Calculations on triclinic ZnNiP$_2$O$_7$ (P-1) (at 300 K) with r²SCAN+U yield a phononic part of the thermal conductivity for heat flow along the crystallographic a axis of 4.8 W/mK, a κ$_{lat}$ (b axis) of 4.3 W/mK and a lattice thermal conductivity along the c axis of 3.1 W/mK.